Q: What does r2SCAN+rVV10 give for Al3O4F in Cc, #9?
A: The density is 3.83 g/cm³, the energy above competing phases is 75 meV/atom and the cohesive energy is 6.32 eV/atom.

Q: What does r²SCAN give for SrPt3B2 in P6/mmm, #191?
A: The density is 13.27 g/cm³, the cohesive energy is 5.75 eV/atom and the states at Fermi level is 0.271 per eV per atom.